Formula & Space group & Case & Theory & Remark & Result & experimental value \\
\hline
SiNCl & Pca21 & - & r²SCAN+rVV10 & - & compression modulus 38 GPa & - \\
amorphous Si89La11 oxynitride with 65% N & - & - & r²SCAN+rVV10 & a learned potential made the glass & electronic dielectric constant 3.65; ε$_s$ 9.36 & - \\
tetragonal aluminum monophosphide (AlP) & P4$_2$/mnm & - & r2SCAN meta-GGA & - & Al RMS displacement per axis at 0 K 0.052 Å; P RMS displacement per axis at 0 K 0.050 Å & - \\
orthorhombic HfSr$_2$O$_4$ & Pbam & biaxial ε$_∥$ = -1.5%, (001) plane & N12-SX & - & calculated minimum direct band gap 5.228 eV & - \\
tetragonal Al$_4$AgPt$_3$Ca$_2$ & P$\bar{4}$m2 & - & r2SCAN meta-GGA & - & lightness (L*) 86; CIELAB a* (+ red, − green) 2; CIELAB b* 5; chroma C* 5 & - \\
monoclinic BeCs$_2$O$_2$ & P2$_1$/c & - & r²SCAN shifted to the HSE06 gap & - & direct absorption onset at α = 1 μm⁻¹ 4.64 eV; calculated absorption onset energy minus bandgap 0.50 eV; direct absorption onset at α = 10 μm⁻¹ 5.33 eV; α$_{dir}$(589 nm) 0.00 per μm; theoretical maximum power conversion efficiency of a 0.5 μm thick solar cell from direct absorption 0.0 % & - \\
monoclinic WCrO$_4$ & P2$_1$/c & - & r²SCAN+U & - & N$_V$ (300 K) 2.1e+20 per cm³; E(VB) − E(VB−1) in the spin channel of the valence-band maximum 0.00 eV; energy distance to the opposite-spin VBM 1.57 eV & - \\
tetragonal Ra$_4$KF$_{10}$ & I4/m & - & r2SCAN meta-GGA & - & maximum ρλ over the transport axes 103 ×10⁻¹⁶ Ω m²; spin polarization of the current -100 % & - \\
orthorhombic CdCsP$_3$O$_9$ & Pnma & - & r2SCAN meta-GGA & - & average phonon frequency of the Cs atoms 62 cm⁻¹; average phonon frequency of the Cd atoms 128 cm⁻¹; average phonon frequency of the P atoms 632 cm⁻¹; average phonon frequency of the O atoms 512 cm⁻¹ & - \\
tetragonal PtPdSb & P4/nmm & - & r2SCAN meta-GGA & - & average partial charge on palladium by Bader partitioning -0.19 e; average partial charge on platinum by Bader partitioning -0.49 e; average partial charge on antimony by Bader partitioning 0.68 e & - \\
Sr2NiTeO6 & Fm-3m & - & r²SCAN+U & - & E(VB) − E(VB−1) in the spin channel of the valence-band maximum 0.00 eV & - \\
orthorhombic Zr$_2$BN & Cmcm & interstitial Ag (Ag$_{i}$) & r2SCAN meta-GGA & with one B atom pushed out of its site, with the framework broken & E$_b$ of one added Ag atom -4.92 eV & - \\
trigonal Sn$_2$VSSe$_5$ & P3m1 & - & SCAN+rVV10 & - & N(E) within ~0.2 eV of E$_F$ 0.298 states/eV per atom; spin polarization P close to the Fermi level 80.34 %; largest single-site spin moment (m$_{max}$) 1.661 μ_B & - \\
tetragonal Ti$_2$Ge & P4/nmm & - & r2SCAN meta-GGA & - & total magnetic moment per atom 0.0 μ_B/atom & - \\
orthorhombic Zn$_5$Pt$_3$La$_2$ & Ibam & - & r2SCAN meta-GGA & - & orbital-resolved DOS at E$_F$ for La 5d (eV⁻¹ per La atom) 0.73; orbital-resolved DOS at E$_F$ for La 4f (eV⁻¹ per La atom) 0.095; orbital-resolved DOS at E$_F$ for Pt 5d (eV⁻¹ per Pt atom) 0.16; orbital-resolved DOS at E$_F$ for Zn 3d (eV⁻¹ per Zn atom) 0.008 & - \\
cubic MoMgBa$_2$O$_6$ & Fm$\bar{3}$m & hole transport & HSE06 with spin–orbit coupling & - & thermoelectric power at 300 K and a carrier density of 1e+18 cm⁻³ 750 μV/K; thermoelectric power at 300 K and a carrier density of 1e+19 cm⁻³ 552 μV/K; thermoelectric power at 300 K and a carrier density of 1e+20 cm⁻³ 355 μV/K; thermoelectric power at 300 K and a carrier density of 1e+21 cm⁻³ 169 μV/K & - \\
tetragonal arsenic anhydride (As$_2$O$_5$) & P4$_1$2$_1$2 & S-on-O substitution (S$_{O}$), Wyck. 8b, frac. coords. 0.02 0.76 0.67 & HSE06 hybrid DFT & - & (+/0) defect level above the top of the valence band 1.07 eV; (+/0) defect level below the bottom of the conduction band 2.61 eV & - \\
P63/mcm Nb5N6(10-10) on P42/nmc ZrO2(001) & - & - & r²SCAN+rVV10 with HSE06 band edges & this method failed a lab check: a barrier's change between two metals on one substrate & Schottky barrier to the conduction band 1.05 eV; Schottky barrier to the valence band 4.64 eV & - \\
YMg2Au4Zn & R-3m & - & r2SCAN meta-GGA & - & free-carrier plasma energy without interband screening 5.83 eV; lowest bare plasma energy over all polarisations 5.46 eV; lowest plasmon excitation energy 9.91 eV; LSPR quality factor −ε′/ε″ (λ = 633 nm) 0.67; total solar absorptance of an opaque surface 29 %; VLT (10 nm film) 26 % & - \\
tetragonal CuRuY$_2$ & P4/mmm & - & r2SCAN meta-GGA & - & average volume of yttrium atoms by Bader partitioning 15.5 Å^3; average volume of ruthenium atoms by Bader partitioning 26.4 Å^3; average volume of copper atoms by Bader partitioning 23.7 Å^3 & - \\
monoclinic MnCuLaSe$_3$ & P2$_1$/m & - & r2SCAN meta-GGA & - & absolute value of eQV_zz/h at the copper nucleus 5.31 MHz; maximum copper nuclear quadrupole resonance (NQR) frequency 2.67 MHz; Mn-site V$_{zz}$ -1.74 ×10²¹ V/m²; EFG asymmetry parameter η at the Mn site 0.29; absolute value of eQV_zz/h at the manganese nucleus 13.9 MHz; maximum manganese nuclear quadrupole resonance (NQR) frequency 4.09 MHz & - \\
monoclinic Bi$_3$InLa & P2$_1$/m & - & r²SCAN+rVV10 & - & lightness (L*) 83; CIELAB a* (+ red, − green) -1; CIELAB b* 1; chroma C* 1 & - \\
orthorhombic CuTe(001) grown on orthorhombic FeAl$_6$(111) & - & - & r²SCAN+rVV10 & - & work of separation W$_{sep}$ 0.51 J/m2; minimum distance across the interface d$_{min}$ 2.62 Å; ΔΦ (film relative to the substrate) 0.09 eV & - \\
hexagonal tungsten(IV) selenide (WSe$_2$) & P6$_3$mc & - & r²SCAN with spin–orbit coupling & - & SOC-corrected r2SCAN band gap 1.12 eV & WSe2 (2H): band gap 1.2 eV (indirect, bulk) \\